crystal; symmetry; system; method; result
Ni5Cu2; C2/m; (001) surface; learned potential, on a structure that it relaxed and DFT didn't; "adsorption energy of H by a learned potential, on a structure that it relaxed and DFT didn't -0.39 eV; adsorption energy of OH by a learned potential, on a structure that it relaxed and DFT didn't -0.15 eV; adsorption energy of H less that of OH by a learned potential, on a structure that it relaxed and DFT didn't -0.24 eV"
(10-11) Mg2Cu3Ga surface; R-3m; -; learned potential, on a structure that it relaxed and DFT didn't; "adsorption energy of H by a learned potential, on a structure that it relaxed and DFT didn't -0.29 eV; adsorption energy of CH3 by a learned potential, on a structure that it relaxed and DFT didn't 0.71 eV; adsorption energy of H less that of CH3 by a learned potential, on a structure that it relaxed and DFT didn't -1.00 eV"